DFT results

[DFT-HSE06] Sr4GaMoO8 [Cmmm, orthorhombic]: high-frequency dielectric constant = 4.02, real part of the refractive index = 2.01, refractive index anisotropy (Δn) = 0.023, reflectance in the transparent region below the gap = 0.112, high-frequency polarizability α∞ = 23.1 Å³ per formula unit
[DFT-HSE06] NiIn2SnO6 [R3, rhombohedral]: high-frequency dielectric constant = 4.20, real part of the refractive index = 2.05, refractive index anisotropy (Δn) = 0.046, reflectance in the transparent region below the gap = 0.118, high-frequency polarizability α∞ = 14.6 Å³ per formula unit
[r2SCAN+U and HSE06] NiPdPt2O6 [Cmmm, orthorhombic]: high-frequency dielectric constant = 7.31, ε_ionic = 3.45, real part of the refractive index = 2.70, refractive index anisotropy (Δn) = 0.156, reflectance in the transparent region below the gap = 0.212, high-frequency polarizability α∞ = 17.9 Å³ per formula unit
[DFT-HSE06] AgCuGaF6 [C2/c, monoclinic]: high-frequency dielectric constant = 2.28, real part of the refractive index = 1.51, refractive index anisotropy (Δn) = 0.055, reflectance in the transparent region below the gap = 0.041, high-frequency polarizability α∞ = 8.75 Å³ per formula unit